DFT results

According to r²SCAN+U, Ni₂CoFe₃(PO₄)₆ [R3] has a nearest neighbours (P–O) of 1.52 Å, a nearest neighbours (Co–O) of 1.90 Å, a nearest neighbours (Fe–O) of 1.90 Å and a nearest neighbours (Ni–O) of 2.11 Å.

According to r2SCAN, a (-111) slab of CuMn₂Ti₃(PO₄)₆ [P1] has a surface energy of 0.6 J/m2.

According to r²SCAN+rVV10, CrZr2AsSe4 [R-3m] (remark: the magnetic order is undecided) has a largest atomic moment of 2.85 μB, a magnetisation of 0.00 T, a size of the spin polarisation at Fermi level of 0.00 % and a lead of parallel spins over the best other order of -1 meV per magnetic atom.

At the r2SCAN level, MnAl [Pmma] shows a plasma frequency of 2.85 eV, a rms Fermi velocity of 3.11 ×10⁵ m/s, a resistivity times mean free path of 20.9 ×10⁻¹⁶ Ω m², a lowest plasma frequency of 2.69 eV, a highest plasma frequency of 2.95 eV and a resistivity times mean free path along best axis of 19.5 ×10⁻¹⁶ Ω m².

At the r2SCAN level, HfZr₅Ga₃ [P6₃/mcm] shows a formation energy of -0.5 eV/atom.

According to r²SCAN+rVV10, harmonic, Ag2MgSiSe4 [I-42m] has a root-mean-square displacement of Ag along one axis at 298 K by r2SCAN of 0.208 Å.

At the HSE06+SOC level, YSeS [Immm] shows a undoped Seebeck coefficient with scattering by density of states (600 K) of -773 μV/K and a undoped Seebeck coefficient with scattering by density of states (900 K) of -619 μV/K.

According to r2SCAN, BaCa₂La [R3m] has an electrons per atom (filled shells, Ba 5p) of 6.0, a band centre from the Fermi level (filled shells, Ba 5p) of -14.41 eV, an electrons per atom (filled shells, La 5d) of 2.5, a band centre from the Fermi level (filled shells, La 5d) of -0.83 eV, an electrons per atom (filled shells, La 4f) of 0.1 and a band centre from the Fermi level (filled shells, La 4f) of -0.65 eV.

At the r2SCAN level, Ac₂TiP₂N₆ [R-3m] shows a mean Bader charge (Ac) of 2.15 e, a mean Bader charge (Ti) of 2.21 e, a mean Bader charge (P) of 2.75 e and a mean Bader charge (N) of -2.00 e.

At the HSE06 level, Mg₂SiO₄ [P-3m1] (-1.6% biaxial strain parallel to (0001)) shows a lattice constant a of 5.846 Å, a lattice constant c of 4.803 Å, a density of 3.287 g/cm³, a mean distance to the nearest neighbour of 1.759 Å, a shortest distance from Si to its first shell of neighbours of 1.613 Å and a longest distance from Si to its first shell of neighbours of 1.650 Å. In the lab, unstrained Mg2SiO4 (olivine, Pnma) shows a density of 3.21 g/cm³.

At the r2SCAN level, Ca5Pt2Ga [I4/mcm] shows an electrons per atom (filled shells, Pt 5d) of 9.5, a band centre from the Fermi level (filled shells, Pt 5d) of -3.07 eV, an electrons per atom (filled shells, Ga 4s) of 1.7, a band centre from the Fermi level (filled shells, Ga 4s) of -5.67 eV, an electrons per atom (filled shells, Ga 4p) of 3.5 and a band centre from the Fermi level (filled shells, Ga 4p) of -0.95 eV.

According to G0W0@r²SCAN (with r²SCAN's spin-orbit coupling added), RbBa₂GeO₄F [I4/mcm] has a calculated least direct gap by G0W0 with spin-orbit coupling of 6.93 eV and a calculated excess of the least direct gap over the band gap by G0W0 with spin-orbit coupling of 0.36 eV.

According to r²SCAN+rVV10, Na₃AsS₃ [P2₁3] has a formation energy of -1.0 eV/atom.

At the LDA level, K3RbF4 [Cmmm] (remark: doubtful) shows a hole mass (harmonic mean over directions) of 2.911 m_e.

According to PBEsol, ordered CuSn₀.₅Ge₀.₅P₂ [I-4] has a volume of 20 Å³/atom.

According to r2SCAN, VSbS2 [C2/c] has a log moment slope with log volume of 0.57 and a hydrostatic bulk modulus of 67.5 GPa.